Computed values

orthorhombic AgLa2Mg4Pd (Amm2); DFT-r2SCAN; states at the Fermi level: 0.50 per eV per atom
MoPt (Pmma); DFT-r2SCAN; states at the Fermi level: 0.69 per eV per atom
hexagonal Ba2Mg6Si3 (P-62m); DFT-r2SCAN; states at the Fermi level: 0.39 per eV per atom
tetragonal CrIr12Mn3 (P4/mmm); DFT-r2SCAN; states at the Fermi level: 0.82 per eV per atom
monoclinic Co3Ga9Sc2 (C2/c); DFT-r2SCAN; states at the Fermi level: 0.39 per eV per atom
monoclinic KNiNpSe3 (P2_1/m); r²SCAN+rVV10; states at the Fermi level: 0.26 per eV per atom
VAl (P21/m); DFT-r2SCAN; states at the Fermi level: 0.046 per eV per atom
tetragonal MgNiSn (P4/nmm); DFT-r2SCAN; states at the Fermi level: 0.57 per eV per atom
tetragonal GeLaMgSi (I4_1/amd); DFT-r2SCAN; states at the Fermi level: 0.21 per eV per atom
DyPt8P2 (C2/m); DFT-r2SCAN; states at the Fermi level: 0.40 per eV per atom
monoclinic Ag2Au4In3 (C2/m); DFT-r2SCAN; states at the Fermi level: 0.27 per eV per atom
monoclinic OTeTl4 (P2_1/m); r²SCAN+rVV10; states at the Fermi level: 0.018 per eV per atom